[HSE06] In0.246Al0.754P (space group F-43m), random-alloy phase: calculated band gap = 2.28 eV